{"compound": "V₅O₆", "space_group": "P1̄", "system": "element: Li", "method": "r²SCAN", "average binding energy E_b of Li inserted into the lattice voids [eV]": 1.35, "average Li intercalation voltage [V]": 1.35, "volume expansion upon Li insertion [%]": 1.5, "decomposition energy after filling with lithium (negative if stable) [meV atom⁻¹]": 15, "largest linear strain of the host on filling with lithium [%]": 2.0}